DFT results

MgCuAuIn (space group F-43m)
functional: r2SCAN
free-carrier plasma energy without interband screening: 7.92 eV
lowest plasmon frequency: 11.77 eV
−ε<sub>1</sub>/ε<sub>2</sub> at 633 nm: 0.42
solar absorptance α<sub>s</sub> (opaque): 25 %
visible light transmittance of a 10 nm film: 13 %
average interband dielectric loss factor ε″ over the 800–2500 nm band: 19

YAgS2 (space group P3m1), holes
functional: HSE06+SOC
S at carrier concentration 1e+18 cm⁻³ and T = 600 K: 710 uV/K
S at carrier concentration 1e+19 cm⁻³ and T = 600 K: 512 uV/K
S at carrier concentration 1e+20 cm⁻³ and T = 600 K: 315 uV/K
S at carrier concentration 1e+21 cm⁻³ and T = 600 K: 130 uV/K